Computed values

Q: What does LDA give for orthorhombic PdNiGe2 [Pmc2_1]?
A: The unit cell volume is 113.6 Å³, the number of formula units Z is 2 and the volume per atom is 14.20 Å³.

Task: estimate the MACE-MPA-0 (machine-learned potential) result for rhombohedral MgTiN2 [R-3m].
Answer: unit cell volume (hexagonal axes, 12 atoms) 119.3 Å³

Q: What does PBE+U give for orthorhombic Eu2SnP2 [Ibam]?
A: The unit cell volume is 575.0 Å³ and the number of formula units Z is 4.

Task: estimate the WC result for SiGe [P3m1].
Answer: unit cell volume 171.3 Å³, number of atoms in the cell 8 and volume per atom 21.41 Å³

Q: What does r²SCAN+rVV10 give for orthorhombic Cu4AlP2 [Pmm2]?
A: The unit cell volume is 92.33 Å³ and the number of formula units Z is 1.

Task: estimate the r²SCAN result for tetragonal Ti4MnN2 [I4/mmm].
Answer: unit cell volume (Z = 2) 163.7 Å³

Q: What does r²SCAN give for tetragonal TlBa2NbO6 [I4/m]?
A: The unit cell volume is 299.2 Å³ and the number of formula units Z is 2.

Q: What does PBEsol give for L11 CuNi [R-3m]?
A: The unit cell volume (hexagonal axes, 6 atoms) is 64.98 Å³.

Q: What does r²SCAN give for cubic iridium triantimonide [Im-3]?
A: The unit cell volume (32 atoms) is 811.3 Å³.

Q: What does r²SCAN give for LaScS3 [Cmcm]?
A: The unit cell volume is 446.0 Å³ and the number of atoms in the cell is 20.

Q: What does PBEsol give for orthorhombic BaAlAuGa2 [Imm2]?
A: The unit cell volume is 219.6 Å³, the number of atoms in the cell is 10 and the volume per atom is 21.96 Å³.

Q: What does PBEsol give for orthorhombic Mo3Ni [Cmmm]?
A: The unit cell volume (Z = 2) is 112.8 Å³.

Q: What does PBE+D3 give for In2PN [P-4m2]?
A: The unit cell volume is 82.70 Å³, the number of formula units Z is 1 and the volume per atom is 20.68 Å³.

Q: What does PET-OMat-S (machine-learned potential) give for orthorhombic HfPtSi2 [Pmma]?
A: The unit cell volume is 130.6 Å³ and the number of formula units Z is 2.

Task: estimate the SevenNet-l3i5 (machine-learned potential) result for CaGaPb [P63/mmc].
Answer: unit cell volume (Z = 4) 328.8 Å³

Q: What does SCAN give for cubic HfRuAl2 [F-43m]?
A: The unit cell volume (16 atoms) is 248.0 Å³.

Q: What does r²SCAN give for orthorhombic Ba4Nd2Cu5TaO14 [Pmm2]?
A: The unit cell volume is 371.3 Å³, the number of atoms in the cell is 26 and the volume per atom is 14.28 Å³.

Task: estimate the PBE result for orthorhombic V10Fe2CdSn3 [Pmmm].
Answer: unit cell volume 239.0 Å³ and number of atoms in the cell 16

Q: What does PBEsol give for tetragonal Hf5CrN6 [P4/mmm]?
A: The unit cell volume (Z = 1) is 132.1 Å³ and the volume per atom is 11.00 Å³.

Task: estimate the PBEsol result for tetragonal TaGaP [P4/nmm].
Answer: unit cell volume (6 atoms) 93.22 Å³

Q: What does PBEsol give for ruthenium?
A: The unit cell volume (2 atoms) is 26.63 Å³ and the volume per atom is 13.32 Å³.

Task: estimate the HSE12s result for tetragonal SrZn2GaSi [I4mm].
Answer: unit cell volume (Z = 2) 200.4 Å³

Q: What does rVV10 give for rhombohedral Sb4S3SeTe2 [R3m]?
A: The unit cell volume (hexagonal axes) is 852.0 Å³ and the number of formula units Z is 3.

Task: estimate the PET-MAD-S 1.6 (machine-learned potential) result for trigonal Zn6SSe5 [P3m1].
Answer: unit cell volume (12 atoms) 266.8 Å³ and volume per atom 22.24 Å³